Computed values

Task: estimate the DFT (r2SCAN) result for Sr2B5O9(OH)·H2O [No. 1].
Answer: distance to the next valence band 0.04 eV

Task: estimate the r2SCAN+rVV10 result for C17H16AgClN2 [P-1].
Answer: nearest neighbours (C–H) 1.08 Å, nearest neighbours (C–N) 1.35 Å, nearest neighbours (C–C) 1.36 Å, nearest neighbours (Ag–C) 2.07 Å and nearest neighbours (Ag–Cl) 2.38 Å

Task: estimate the r2SCAN+U+rVV10 result for Br6CsPbV [No. 5].
Answer: effective density of valence states at 300 K 1.5e+20 per cm³, distance to the next valence band of its spin 0.35 eV and distance to the valence top of the other spin 0.38 eV

Task: estimate the r2SCAN+rVV10 result for La5Te4Zn (110) [No. 87] (outermost layer LaTe, subsurface Te).
Answer: tensile surface stress averaged over directions 0.7 N/m

Q: What does r2SCAN+U give for quadruple perovskite CeCu3Mn4O12 (remark: metallic, and in good metals electrons carry most of the heat)?
A: The bulk over shear modulus is 2.44, the longitudinal sound speed is 7.25 km/s, the transverse sound speed is 3.73 km/s, the mean sound speed is 4.17 km/s, the Debye temperature is 580 K and the minimum lattice thermal conductivity is 1.8 W/(m K).

Q: What does DFT (r2SCAN) give for Au2Y3 [No. 127]?
A: The elongation of the equilibrium shape is 1, the flatness of the equilibrium shape is 1.033, the share of the equilibrium shape on its main form of face is 32 %, the mean surface energy of the equilibrium shape is 1.11 J/m², the formation energy of a 5 nm particle is -0.541 eV per atom and the sphericity of the equilibrium shape is 0.96.

Q: What does DFT-PBEsol give for a substitutional chlorine impurity at the oxygen site in Cs2F4O2Te [No. 12] (on 1 of 8 sublattice sites)?
A: The substitution energy is 0.73 eV.

Q: What does DFT (r2SCAN) give for Ag4Au2In [No. 12]?
A: The volume is 19.4 Å³/atom.

Task: estimate the DFT (r2SCAN) result for Ga2GeS [No. 122].
Answer: bulk modulus 65 GPa

Q: What does DFT (r2SCAN) give for H7Li3Os [No. 8]?
A: The energy of formation is -0.36 eV/atom.

Task: estimate the DFT (r2SCAN) result for amorphous Cu64La23Mg13 (remark: a learned potential made the glass).
Answer: harmonic heat capacity (100 K) 0.241 J/(g K), harmonic heat capacity (150 K) 0.283 J/(g K), harmonic heat capacity (200 K) 0.301 J/(g K), harmonic heat capacity (250 K) 0.311 J/(g K), harmonic heat capacity (300 K) 0.316 J/(g K) and harmonic heat capacity (400 K) 0.322 J/(g K)

Task: estimate the DFT (r2SCAN) result for BBe2LiS4 [No. 82].
Answer: shear modulus 56 GPa and Young's modulus 138 GPa

Q: What does DFT (r2SCAN) give for calcium tantalum oxynitride [No. 26]?
A: The refractive indices for light polarised (along a) is 2.265, the refractive indices for light polarised (along b) is 2.435 and the refractive indices for light polarised (along c) is 2.688.

Task: estimate the DFT (r2SCAN) result for Ge2Ta2O9 [C2/c].
Answer: bulk modulus 170 GPa

Task: estimate the hybrid DFT (HSE06) result for a substitutional calcium impurity at the rhodium site in RhTi2 [No. 139] (with 11.1% calcium).
Answer: density of states within about 0.4 eV of the Fermi level 0.466 states/eV per atom

Task: estimate the r2SCAN+SOC result for BaLa2In2S7 [Pbam].
Answer: undoped conductivity over relaxation time (900 K) 9.7e-05 ×10¹⁸ per Ω m s

Q: What does r2SCAN+rVV10 give for CsLiPuCl5 [C2/c]?
A: The energy of formation is -2.34 eV/atom.

Q: What does DFT (r2SCAN) give for BaZn2 [No. 12]?
A: The wavelength (dip in reflectance) is 500 nm and the reflectance (dip in reflectance) is 46 %.

Q: What does r2SCAN with HSE06 band edges give for a substitutional fluorine impurity at the oxygen site in BCl2KO3Zn2 [No. 155] (at the chemical potential limit most favorable to the defect)?
A: The formation energy with Fermi level in mid gap is 0.72 eV.

Q: What does r2SCAN+rVV10 give for the (110) surface of Ti4Co5Ag [P4/mmm] (4.2 Å film)?
A: The theoretical band gap is 0.00 eV.

Task: estimate the r2SCAN+rVV10 result for P4/mmm FePt(100) on R-3c LaAlO3(10-14).
Answer: shortest distance across 2.01 Å and interface dipole 0.156 eV

Q: What does r2SCAN+SOC give for Ni12Ga3Sn [P4/mmm]?
A: The magnetic anisotropy constant is -0.077 MJ/m³, the magnetic anisotropy energy is -0.0080 meV per magnetic atom and the spin magnetisation is 0.20 T.

Q: What does DFT (r2SCAN) give for Zr11Os4 [Fm-3m] (remark: metallic, and in good metals electrons carry most of the heat)?
A: The bulk over shear modulus is 3.38, the longitudinal sound speed is 4.57 km/s, the transverse sound speed is 2.10 km/s, the mean sound speed is 2.37 km/s, the Debye temperature is 258 K and the minimum lattice thermal conductivity is 0.65 W/(m K).

Q: What does DFT (r2SCAN) give for V5P2N [Pbam]?
A: The shear modulus is 127 GPa, the Young's modulus is 322 GPa, the Poisson ratio is 0.27, the density is 6.01 g/cm³, the hydrostatic bulk modulus is 233 GPa and the universal anisotropy index is 0.50.